DFT results

With DFT (r2SCAN), we obtain for Ti2Pt3Zn2 (R-3m) a worst-axis ρ0λ of 28.7 ×10⁻¹⁶ Ω m².

Calculations on TmPtSi (Pnma) with DFT (r2SCAN) yield a worst-axis ρ0λ of 23.7 ×10⁻¹⁶ Ω m².

Calculations on ZrTi3Ni2 (C2/m) with DFT (r2SCAN) yield a worst-axis ρ0λ of 25.2 ×10⁻¹⁶ Ω m² and a transport spin polarization Pt of 13 %.

With DFT (r2SCAN), we obtain for TiNbPd4 (Pmmm) a worst-axis ρ0λ of 21.7 ×10⁻¹⁶ Ω m².

Calculations on Pd8Sn (I4/mmm) with DFT (r2SCAN) yield a worst-axis ρ0λ of 9.03 ×10⁻¹⁶ Ω m².

Calculations on Ba2MgPt2Sn3 (Cm) with DFT (r2SCAN) yield a worst-axis ρ0λ of 56.5 ×10⁻¹⁶ Ω m².

Calculations on Ag5Au12Ga2 (C2/m) with DFT (r2SCAN) yield a worst-axis ρ0λ of 20.1 ×10⁻¹⁶ Ω m².

With DFT (r2SCAN), we obtain for Nb4Ru4Ir5 (I4/m) a worst-axis ρ0λ of 22.1 ×10⁻¹⁶ Ω m².

Calculations on Sn5Sb4Se (I4/mmm) with r2SCAN+rVV10 yield a worst-axis ρ0λ of 15.6 ×10⁻¹⁶ Ω m².

Calculations on Ce2AgS4 (Fdd2) with DFT (r2SCAN) yield a worst-axis ρ0λ of 196 ×10⁻¹⁶ Ω m² and a transport spin polarization Pt of 78 %.

Calculations on Ba3Pt8Zn (R3m) with DFT (r2SCAN) yield a worst-axis ρ0λ of 23.0 ×10⁻¹⁶ Ω m².

With DFT (r2SCAN), we obtain for ordered Hf0.75Ti0.25Fe (P4/mmm) a worst-axis ρ0λ of 36.4 ×10⁻¹⁶ Ω m².

Calculations on Ba2Pd2Zn (C2/c) with DFT (r2SCAN) yield a worst-axis ρ0λ of 39.6 ×10⁻¹⁶ Ω m².

Calculations on Mn5Pd6Ga (Immm) with DFT (r2SCAN) yield a worst-axis ρ0λ of 47.9 ×10⁻¹⁶ Ω m².

Calculations on Cr2MnSi6 (C222) with DFT (r2SCAN) yield a worst-axis ρ0λ of 109 ×10⁻¹⁶ Ω m².

Calculations on Sr2Au3Sn6 (P-62m) with DFT (r2SCAN) yield a worst-axis ρ0λ of 34.4 ×10⁻¹⁶ Ω m².

With DFT (r2SCAN), we obtain for Zn4Al (I4/m) a worst-axis ρ0λ of 6.68 ×10⁻¹⁶ Ω m².

Calculations on CoRu4Ir4 (I4/mmm) with DFT (r2SCAN) yield a worst-axis ρ0λ of 7.47 ×10⁻¹⁶ Ω m² and a transport spin polarization Pt of -31 %.

With DFT (r2SCAN), we obtain for Y5Au2Sb (I4/mcm) a worst-axis ρ0λ of 32.5 ×10⁻¹⁶ Ω m².

With DFT (r2SCAN), we obtain for Y3Nb2Al9 (Immm) a worst-axis ρ0λ of 50.6 ×10⁻¹⁶ Ω m².

With DFT (r2SCAN), we obtain for Ca3Pd2Al9 (Immm) a worst-axis ρ0λ of 24.1 ×10⁻¹⁶ Ω m².

With DFT (r2SCAN), we obtain for Ca4Cu (C2/m) a worst-axis ρ0λ of 24.5 ×10⁻¹⁶ Ω m².

With DFT (r2SCAN), we obtain for Cu5Au6Zn (Immm) a worst-axis ρ0λ of 9.27 ×10⁻¹⁶ Ω m².

With DFT (r2SCAN), we obtain for BaMgIn2 (R-3m) a worst-axis ρ0λ of 28.7 ×10⁻¹⁶ Ω m².

Calculations on TlV2Cl6 (C2/m) with r2SCAN+U+rVV10 yield a worst-axis ρ0λ of 444 ×10⁻¹⁶ Ω m² and a transport spin polarization Pt of 100 %.

Calculations on YbHgPb (P63/mmc) with DFT (r2SCAN) yield a worst-axis ρ0λ of 13.3 ×10⁻¹⁶ Ω m².

With DFT (r2SCAN), we obtain for Ce2Co15Ga2 (R-3m) a worst-axis ρ0λ of 20.8 ×10⁻¹⁶ Ω m² and a transport spin polarization Pt of 65 %.

With DFT (r2SCAN), we obtain for Sc3RuIn (Fmmm) a worst-axis ρ0λ of 28.8 ×10⁻¹⁶ Ω m².

Calculations on PtAgAu (C2/m) with DFT (r2SCAN) yield a worst-axis ρ0λ of 13.5 ×10⁻¹⁶ Ω m².

With DFT (r2SCAN), we obtain for Ca2Pt2Zn3 (C2/m) a worst-axis ρ0λ of 20.4 ×10⁻¹⁶ Ω m².

Calculations on CaLa4Mg2 (R-3m) with DFT (r2SCAN) yield a worst-axis ρ0λ of 21.9 ×10⁻¹⁶ Ω m².

With DFT (r2SCAN), we obtain for Y2Ni4RuGa3 (P-4m2) a worst-axis ρ0λ of 46.9 ×10⁻¹⁶ Ω m² and a transport spin polarization Pt of 2 %.